Simulation summary

With r2SCAN, we obtain for Ga1 Ir2 Mn1 [P4/mmm, #123] a magnetic moment of 0.00 μB/formula unit.
With PBEsol, we obtain for Au3 Cs4 F13 [C2, #5] a magnetic moment of 0.00 μB/formula unit.